At the DFT-PBEsol level, CaOCl (space group C2/m) shows a conventional cell volume of 240.1 Å³, a number of atoms in the cell of 12 and a volume per atom of 20.00 Å³.
According to MACE-MPA-0 (machine-learned potential), cubic TiLaO3 has a conventional cell volume of 62.01 Å³ and a number of atoms in the cell of 5.
At the DFT-r2SCAN level, NiYLaO4 (space group Cmc21) shows a conventional cell volume (Z = 4) of 360.9 Å³.
At the DFT-r2SCAN level, body-centered cubic Ag3PO4 shows a conventional cell volume of 218.1 Å³ and a number of atoms in the cell of 16.
At the DFT-r2SCAN level, Os2MgO6 (space group C2/m) shows a conventional cell volume of 190.6 Å³, a number of formula units Z of 2 and a volume per atom of 10.59 Å³.
At the DFT-PBE level, beta-brass (ZnCu) shows a conventional cell volume (Z = 1) of 25.81 Å³.
At the PET-OMAD-S (machine-learned potential) level, Mg2ZnS2Se (space group C2) shows a conventional cell volume (Z = 2) of 222.1 Å³.
According to SevenNet-0+D3(BJ) (machine-learned potential), GaSeI (space group P21/m) has a conventional cell volume (6 atoms) of 192.0 Å³.
At the DFT-r2SCAN level, PmNiSi3 (space group I4mm) shows a conventional cell volume of 162.5 Å³ and a number of formula units Z of 2.
According to r2SCAN+U, Fe3O2(O2)3 (space group R-3) has a conventional cell volume (hexagonal axes, 33 atoms) of 356.4 Å³.
According to DFT-PBEsol, SnRe3 (space group Pm-3n) has a conventional cell volume of 126.7 Å³, a number of formula units Z of 2 and a volume per atom of 15.84 Å³.
According to DFT-r2SCAN, Zr2Sn (space group I4/mcm) has a conventional cell volume of 275.1 Å³ and a number of atoms in the cell of 12.
At the DFT-r2SCAN level, AgMgCr4Se8 (space group F-43m) shows a conventional cell volume of 1225 Å³ and a number of formula units Z of 4.
According to AM05, Pt3Au (space group I4/mmm) has a conventional cell volume of 122.9 Å³ and a number of atoms in the cell of 8.
At the r2SCAN+rVV10 level, GdKSe4 (space group P4/nbm) shows a conventional cell volume (Z = 2) of 321.1 Å³.
According to DFT-PBE, cubic perovskite CaCsCl3 (space group Pm-3m) has a conventional cell volume (Z = 1) of 162.9 Å³ and a volume per atom of 32.58 Å³.
At the r2SCAN+rVV10 level, Ni2KP2 (space group I4/mmm) shows a conventional cell volume of 180.6 Å³ and a number of atoms in the cell of 10.
According to DFT-PBEsol, Sn5Ti3 (space group Pmmm) has a conventional cell volume (Z = 1) of 164.3 Å³ and a volume per atom of 20.53 Å³.
According to r2SCAN+rVV10, GaBAs2 (space group Aem2) has a conventional cell volume (Z = 4) of 354.8 Å³.
At the SevenNet-0 (machine-learned potential) level, Pd10VTa (space group C2/m) shows a conventional cell volume of 368.5 Å³, a number of formula units Z of 2 and a volume per atom of 15.35 Å³.
According to optPBE-vdW, K2CaTiSe4 (space group P2/m) has a conventional cell volume of 218.7 Å³ and a number of formula units Z of 1.
According to DFT-PBEsol, AlPtNiMn (space group F-43m) has a conventional cell volume (Z = 4) of 209.6 Å³.
At the DFT-PBEsol level, Mo5W2Ta (space group I4/mmm) shows a conventional cell volume of 250.4 Å³, a number of atoms in the cell of 16 and a volume per atom of 15.65 Å³.
At the PBE+D3(BJ) level, InS (space group Fm-3m) shows a conventional cell volume of 177.6 Å³ and a number of formula units Z of 4.